Calculated properties

Formula, Space group, Method, Result
CsSrSmBr6, P-31c, r2SCAN+rVV10, nearest neighbours (Sm–Br) 2.86 Å; nearest neighbours (Sr–Br) 3.03 Å; nearest neighbours (Cs–Br) 3.56 Å
Ba2GeS4, #62, HSE06, calculated band gap 3.36 eV